{"compound": "tetragonal Hf4InSn(101) slab", "space_group": "P4/mcc", "system": "8.6 Å film", "method": "DFT (r2SCAN)", "N(E) within ~0.2 eV of EF [states/eV per atom]": 0.746}
{"compound": "Ca3AgGa", "space_group": "Cmcm", "method": "DFT (r2SCAN)", "elastic constant C11 [GPa]": 64.0, "elastic constant C12 [GPa]": 21.9, "elastic constant C13 [GPa]": 12.5, "elastic constant C22 [GPa]": 44.4, "elastic constant C23 [GPa]": 21.2, "elastic constant C33 [GPa]": 65.7}
{"compound": "hexagonal Hf4GePN2", "space_group": "P-6m2", "method": "DFT (r2SCAN)", "principal component of the electric field gradient at the germanium site [×10²¹ V/m²]": -15.1, "EFG asymmetry parameter η at the Ge site": 0.00, "absolute value of eQV_zz/h at the germanium nucleus [MHz]": 71.4, "frequency of the uppermost Ge NQR line [MHz]": 11.9, "principal component of the electric field gradient at the phosphorus site [×10²¹ V/m²]": 0.79, "EFG asymmetry parameter η at the P site": 0.00}
{"compound": "rhombohedral Ba8Sb3AsBr4", "space_group": "R-3m", "method": "r2SCAN+rVV10", "Ba 5p electron count per atom (filled states)": 6.0, "occupied Ba 5p band center relative to the valence band maximum [eV]": -13.27, "Sb 5s electron count per atom (filled states)": 1.8, "occupied Sb 5s band center relative to the valence band maximum [eV]": -7.31, "Sb 5p electron count per atom (filled states)": 5.0, "occupied Sb 5p band center relative to the valence band maximum [eV]": -0.49}
{"compound": "cubic ZrSb(111) slab", "space_group": "P213", "system": "Zr termination above 3 Sb", "method": "DFT (r2SCAN)", "work function Φ [eV]": 3.85}
{"compound": "triclinic Ta3W2Mo2(010) slab", "space_group": "P-1", "system": "17.9 Å film", "method": "hybrid DFT (HSE06)", "remark": "doubtful: it includes the strain energy of another functional's geometry", "γ_surf [J/m^2]": 3.61}
{"compound": "tetragonal Eu2VO4(SO4)", "space_group": "I-4m2", "method": "DFT (r2SCAN)", "DOS at the Fermi level [per eV per atom]": 0.89}
{"compound": "trigonal Cd2Al2Se3Te2", "space_group": "P-3m1", "method": "SCAN", "harmonic average of the effective mass of holes over crystal directions [m_0]": 0.690}
{"compound": "Hf2SiGeO8", "space_group": "P2/c", "system": "2 + 2 superlattice", "method": "DFT-PBEsol", "atomic volume [Å³/atom]": 11.1}
{"compound": "monoclinic RbNbOBr4", "space_group": "C2", "method": "r2SCAN+rVV10", "ω_max [1/cm]": 921, "highest LO phonon frequency at Γ [1/cm]": 822, "average phonon frequency [1/cm]": 164, "Debye temperature from the first moment of the phonon density of states [K]": 315, "largest phonon band gap [1/cm]": 411, "zero-point energy [meV atom⁻¹]": 30.6}
{"compound": "orthorhombic Na4(SeO4)2·3H2O", "space_group": "Fdd2", "method": "r2SCAN + SOC", "r2SCAN+SOC band gap [eV]": 4.66}
{"compound": "tetragonal MgCdSi2P4", "space_group": "I-4", "system": "silicon monovacancy (VSi), site 2d at 0 0.5 0.75", "method": "r2SCAN with HSE06 band edges", "remark": "further charges may be stable", "luminescence band width at room temperature for capture of an electron by the defect with charge +1 [eV]": 0.43}
{"compound": "hexagonal NiGaO3", "space_group": "P63/mmc", "system": "+1% biaxial strain in the (11-20) plane", "method": "SevenNet-0 (machine-learned potential)", "lowest zone-centre optic mode frequency (negative when imaginary) [1/cm]": 57.65}
{"compound": "Heusler Ni2MnGe", "method": "r2SCAN + SOC", "μ_orb of Ni (spins ∥ a) [μ_B]": 0.020, "μ_orb of Mn (spins ∥ a) [μ_B]": 0.013}
{"compound": "trigonal Fe2Ni", "space_group": "P-3m1", "method": "DFT (r2SCAN)", "magnetization M [Bohr magnetons per atom]": 2.12}
{"compound": "TlPtIO6", "space_group": "P312", "method": "DFT (r2SCAN)", "principal component of the electric field gradient at the thallium site [×10²¹ V/m²]": -12.2, "EFG asymmetry parameter η at the Tl site": 0.00, "principal component of the electric field gradient at the iodine site [×10²¹ V/m²]": 8.50, "EFG asymmetry parameter η at the I site": 0.00, "absolute value of eQV_zz/h at the iodine nucleus [MHz]": 141, "frequency of the uppermost I NQR line [MHz]": 42.4}